Computed values

formula  space group  method  result
Fe6InRh5O18  P-31m  r2SCAN+U  conventional cell volume 328.5 Å³; number of atoms in the cell 30
Nb3N2  R-3c  r2SCAN+rVV10  cell volume V (hexagonal axes) 370.8 Å³; number of atoms in the cell 30; volume per atom 12.36 Å³
B4SbAs3  P-43m  PBE+D3  cell volume 119.0 Å³; number of atoms in the cell 8; volume per atom 14.87 Å³
ZnHgCdSe3  Imm2  r²SCAN  cell volume 322.7 Å³; number of atoms in the cell 12; volume per atom 26.89 Å³